DFT results

DFT-PBEsol predicts that FeGaLa6O2 (space group #225) (remark: not the ground state) has a net magnetic moment of 3.01 μB per formula unit. DFT-r2SCAN predicts that AlSi2C2N (space group #36) has a net moment of 0.00 μB per formula unit.